Simulation summary

r²SCAN run on Hf6Ni16Ge7 (Fm-3m) finished: highest phonon frequency = 321 cm-1, mean phonon frequency = 181 cm-1, Debye temperature of the mean phonon frequency = 347 K, widest phonon gap = 0 cm-1, zero point energy = 33.7 meV/atom, isochoric specific heat at 298 K = 0.268 J/(g K)
r2SCAN+U run on triclinic V4O7F5 (P1) finished: highest phonon frequency = 1051 cm-1, highest longitudinal phonon frequency at gamma = 1050 cm-1, mean phonon frequency = 384 cm-1, Debye temperature of the mean phonon frequency = 737 K, widest phonon gap = 84 cm-1, zero point energy = 71.5 meV/atom
r²SCAN run on LiNbO3-type LiOsO3 (R3c) finished: highest phonon frequency = 778 cm-1, mean phonon frequency = 387 cm-1, Debye temperature of the mean phonon frequency = 742 K, widest phonon gap = 75 cm-1, zero point energy = 72.0 meV/atom, isochoric specific heat at 298 K = 0.376 J/(g K)
r²SCAN run on triclinic CsZnBP2O8 (P-1) finished: highest phonon frequency = 1233 cm-1, highest longitudinal phonon frequency at gamma = 1231 cm-1, mean phonon frequency = 517 cm-1, Debye temperature of the mean phonon frequency = 992 K, widest phonon gap = 137 cm-1, zero point energy = 96.2 meV/atom
r²SCAN run on orthorhombic Cs2ThF6 (Immm) finished: highest phonon frequency = 478 cm-1, mean phonon frequency = 188 cm-1, Debye temperature of the mean phonon frequency = 360 K, widest phonon gap = 13 cm-1, zero point energy = 34.9 meV/atom, isochoric specific heat at 298 K = 0.336 J/(g K)
r²SCAN run on monoclinic NaBaBO3 (C2/m) finished: highest phonon frequency = 1312 cm-1, highest longitudinal phonon frequency at gamma = 1312 cm-1, mean phonon frequency = 414 cm-1, Debye temperature of the mean phonon frequency = 795 K, widest phonon gap = 294 cm-1, zero point energy = 77.1 meV/atom
r2SCAN+U run on double perovskite NiMnIn2O6 finished: highest phonon frequency = 672 cm-1, highest longitudinal phonon frequency at gamma = 670 cm-1, mean phonon frequency = 355 cm-1, Debye temperature of the mean phonon frequency = 680 K, widest phonon gap = 0 cm-1, zero point energy = 66.0 meV/atom
r2SCAN+rVV10 run on In3AsS3 (Cm) finished: highest phonon frequency = 367 cm-1, highest longitudinal phonon frequency at gamma = 366 cm-1, mean phonon frequency = 177 cm-1, Debye temperature of the mean phonon frequency = 340 K, widest phonon gap = 36 cm-1, zero point energy = 32.9 meV/atom
r2SCAN+U run on monoclinic Ba2YWO6 (C2/m) finished: highest phonon frequency = 818 cm-1, mean phonon frequency = 278 cm-1, Debye temperature of the mean phonon frequency = 534 K, widest phonon gap = 93 cm-1, zero point energy = 51.7 meV/atom, isochoric specific heat at 298 K = 0.324 J/(g K)
r²SCAN run on orthorhombic SrAlON (Pca21) finished: highest phonon frequency = 853 cm-1, highest longitudinal phonon frequency at gamma = 851 cm-1, mean phonon frequency = 376 cm-1, Debye temperature of the mean phonon frequency = 721 K, widest phonon gap = 52 cm-1, zero point energy = 69.9 meV/atom
r²SCAN run on SrLu2O4 (Cmcm) finished: highest phonon frequency = 627 cm-1, highest longitudinal phonon frequency at gamma = 627 cm-1, mean phonon frequency = 284 cm-1, Debye temperature of the mean phonon frequency = 545 K, widest phonon gap = 8 cm-1, zero point energy = 52.9 meV/atom
r2SCAN+rVV10 run on hexagonal ordered Ba0.5Sr0.5As (P-62m) finished: highest phonon frequency = 239 cm-1, mean phonon frequency = 115 cm-1, Debye temperature of the mean phonon frequency = 221 K, widest phonon gap = 31 cm-1, zero point energy = 21.4 meV/atom, isochoric specific heat at 298 K = 0.258 J/(g K)